Compound  Symmetry  Case  Method  Remark  Result
MnCu$_{2}$AgS$_{4}$  I$\bar{4}$2m  300 K  DFT-r2SCAN  -  frequency below which heat is carried (50%) 29 cm-1; frequency below which heat is carried (90%) 112 cm-1
Co$_{3}$Mn$_{2}$As  P6$_{3}$/mmc  -  DFT-r2SCAN  the magnetic order is undecided  largest atomic moment 3.95 μB; magnetisation 0.00 T; size of the spin polarisation at Fermi level 0.00 %; lead of parallel spins over the best other order -0.8 meV per magnetic atom
F$\bar{4}$3m CdSe (111)A on R$\bar{3}$c Fe$_{2}$O$_{3}$ (0001)  -  -  r²SCAN+rVV10 with HSE06 band edges  -  valence offset (film less substrate) 1.42 eV; conduction offset (film less substrate) -0.63 eV
WGdRaKO$_{6}$  F$\bar{4}$3m  -  DFT-r2SCAN  -  field gradient Vzz (K) 0.00 ×10²¹ V/m²; field gradient Vzz (Ra) 0.00 ×10²¹ V/m²; field gradient Vzz (Gd) 0.00 ×10²¹ V/m²; field gradient Vzz (W) 0.00 ×10²¹ V/m²; field gradient Vzz (O) -1.17 ×10²¹ V/m²; field gradient's asymmetry (O) 0.44
amorphous 38.5Ta$_{2}$O$_{5}$–46.2ZrO$_{2}$–15.4La$_{2}$O$_{3}$ (mol%)  -  -  r²SCAN+rVV10  a learned potential made the glass  density 6.99 g/cm³
AlCo$_{5}$Ti$_{2}$  I4$_{1}$/amd  -  DFT-r2SCAN  -  largest atomic moment 2.15 μB; magnetisation 0.78 T; size of the spin polarisation at Fermi level 17 %; lead of parallel spins over the best other order 52 meV per magnetic atom
K3Mg3Mn2Zn7P9  P3m1  -  DFT-r2SCAN  -  density 3.46 g/cm³; energy above competing phases 11 meV/atom; cohesive energy 2.85 eV/atom
Nb$_{3}$CaO$_{8}$  Cm  -  DFT-HSE06  -  calculated band gap 0.6 eV
PtMgCa  Pnma  -  DFT-r2SCAN  -  rms displacement at 298 K (Ca, a) 0.098 Å; rms displacement at 298 K (Ca, b) 0.101 Å; rms displacement at 298 K (Ca, c) 0.098 Å; rms displacement at 298 K (Mg, a) 0.099 Å; rms displacement at 298 K (Mg, b) 0.099 Å; rms displacement at 298 K (Mg, c) 0.098 Å
Au$_{6}$Sr$_{2}$Ba  P6/mmm  -  DFT-r2SCAN  -  formation energy -0.8 eV per atom
BeHg$_{4}$Se$_{5}$  I$\bar{4}$  -  r²SCAN+rVV10  -  energy above hull 35 meV/atom; cohesive energy 2.39 eV/atom; density 7.72 g/cm³; formation energy with spin-orbit coupling -0.367 eV/atom
Al$_{2}$Pt$_{4}$PdY  I4/mmm  -  DFT-r2SCAN  -  field gradient Vzz (Al) -0.56 ×10²¹ V/m²; field gradient's asymmetry (Al) 0.00; quadrupole coupling size (Al) 1.99 MHz; highest NQR line (Al) 0.597 MHz